Within DFT-r2SCAN, rhombohedral Sr₃HoRhO₆ (R3̄c) (remark: without LO-TO splitting) is found to have a highest zone-center phonon frequency of 585 cm⁻¹.
orthorhombic ThSe₂ (Pnma) was studied in r2SCAN+SOC (remark: The undoped crystal's own electrons and holes change the coefficient by 10 μV/K or more up to 10¹⁸ per cm³ at 900 K, and the second set's often at heavier doping and lower temperature too. Those values hang on the gap, and on giving electrons and holes the same relaxation time. r2SCAN usually makes a gap too narrow. HSE06 gives these bands a gap of 1.03 eV), where its undoped Seebeck coefficient (b, 600 K) equals 184 μV/K, its undoped Seebeck coefficient (b, 900 K) equals 127 μV/K and its undoped Seebeck coefficient (c, 600 K) equals 45 μV/K.
Within DFT-r2SCAN, orthorhombic Ir₅CuZn₆ (Cmmm) is found to have a field gradient Vzz (Cu) of 0.53 ×10²¹ V/m², a field gradient's asymmetry (Cu) of 0.37, a quadrupole coupling size (Cu) of 2.84 MHz and a highest NQR line (Cu) of 1.45 MHz.
Within r2SCAN+rVV10, ZrNb2Te6 (C2/m) is found to have an electrons per atom (filled shells, Zr 4d) of 3.1, a band centre from the Fermi level (filled shells, Zr 4d) of -2.40 eV, an electrons per atom (filled shells, Nb 4d) of 4.2, a band centre from the Fermi level (filled shells, Nb 4d) of -2.47 eV, an electrons per atom (filled shells, Te 5s) of 1.8 and a band centre from the Fermi level (filled shells, Te 5s) of -11.23 eV.
orthorhombic CsCeCrO₄ (Imma) was studied in r2SCAN+U, where its formation energy equals -2.50 eV per atom.
monoclinic BaSrCa₄P₄ (C2/m) was studied in PET-MAD-S 1.6 (machine-learned potential), where its shear modulus (Hill average) equals 23.46 GPa, its Young's modulus (Hill average) equals 58.99 GPa, its highest zone-centre vibration of the computed cell equals 271.3 cm⁻¹, its energy of mixing from BaCa2P2 and SrCa2P2 in the P-3m1 structure equals 5.703 meV/atom, its Poisson's ratio (Hill average) equals 0.257 and its longitudinal speed of sound in a polycrystal equals 5.029 km/s.
Within r2SCAN+rVV10 with HSE06 band edges, C on Sb's site in InAlSb2 (I-42d) is found to have a transition level above valence band (0/-1) of 0.03 eV and a transition level below conduction band (0/-1) of 1.30 eV.
FrTlCl2 (R-3m) was studied in r2SCAN+rVV10, where its mean electron effective mass equals 0.46 electron masses.
orthorhombic LaZn₂GaGe(010) surface (Imm2) (film thickness 8.6 Å) was studied in r2SCAN+SOC (remark: doubtful: it includes the strain energy of another functional's geometry), where its surface energy equals 0.94 J/m².
Within PET-OMAD-S (machine-learned potential), tetragonal Cd₂SnSiN₄ (I4̄) is found to have a lowest optical phonon at the zone centre (negative if imaginary) of 108.3 cm⁻¹.
Within DFT-r2SCAN, Y6MgAl3 (P21/m) is found to have a field gradient Vzz (Mg) of 0.57 ×10²¹ V/m², a field gradient's asymmetry (Mg) of 0.04, a quadrupole coupling size (Mg) of 2.73 MHz and a highest NQR line (Mg) of 0.819 MHz.
Within DFT-HSE06, RbNaSe (P4/nmm) is found to have a calculated least direct gap of 3.04 eV, a calculated band gap with spin-orbit coupling of 2.84 eV and a calculated least direct gap with spin-orbit coupling of 2.91 eV.
Within DFT-r2SCAN, orthorhombic V₁₂ZnGa₃ (Pmmm) is found to have a states at the Fermi level of 1.02 per eV per atom.
Within r2SCAN+rVV10, orthorhombic MgHg₂Se₃ (Cmc2₁) is found to have a density of 6.56 g/cm³, an energy above competing phases of 36 meV/atom and a cohesive energy of 2.51 eV/atom.
Within DFT-r2SCAN, monoclinic Bi₂(SeO₃)₂(SeO₄) (C2/c) is found to have a mean Bader charge (Bi) of 2.11 e, a mean Bader charge (Se) of 2.40 e and a mean Bader charge (O) of -1.14 e.
monoclinic GaAl₇N₈ (Cm) was studied in Boltzmann equation in r2SCAN, where its ratio of the best direction's lattice thermal conductivity to the worst's at 300 K by the Boltzmann equation in r2SCAN equals 1.18, its lattice thermal conductivity in r2SCAN at 300 K in the worst direction equals 125 W/(m K), its mean width of the phonons, as a share of their frequency, at 300 K by the Boltzmann equation in r2SCAN equals 0.20 % and its mean lattice thermal conductivity at 300 K by the Boltzmann equation in r2SCAN equals 139.12 W/(m K).
Within r2SCAN+U+rVV10, triclinic Li₂TlMnCl₆ (P1̄) is found to have a nearest neighbours (Mn–Cl) of 2.33 Å, a nearest neighbours (Li–Cl) of 2.41 Å and a nearest neighbours (Tl–Cl) of 3.12 Å.
Within optB88-vdW, rhombohedral In₄GaN₄Sb (R3m) (lattice parameters set to In₄AlN₄Sb values) is found to have a calculated band gap of 0.00 eV.
Within DFT-r2SCAN, orthorhombic V₁₂IrGa₃ (Pmmm) is found to have a states at the Fermi level of 1.06 per eV per atom.
Within r2SCAN+U, orthorhombic CuMg₃O₄ (Cmmm) is found to have an energy above hull of 44 meV/atom and a density of 4.45 g/cm³.
Al on Si's site next to interstitial Na in diamond cubic Si (Fd-3m) was studied in DFT-r2SCAN, where its binding energy (positive if they attract) (Al_Si(-1) + Na_i(+1) → Al_Si–Na_i(0)) equals 0.60 eV.
Within r2SCAN shifted to the HSE06 gap+SOC, CaYbH2Cl2 (P4mm) is found to have a refractive index at long wavelengths of 2.03, an electronic permittivity of 4.12, a refractive index at 589 nm of 2.25, a birefringence at long wavelengths of 0.077, a birefringence at 589 nm of 0.222 and an onset of direct absorption at 1 per μm of 2.26 eV.
cubic Nb₆MnMg (Pm3̄) was studied in DFT-HSE06, where its lowest optical phonon at the zone centre (negative if imaginary) equals 105.6 cm⁻¹.
Within DFT-r2SCAN, monoclinic SrHgF₅ (C2/c) is found to have a net magnetic moment of 0.00 μB per atom.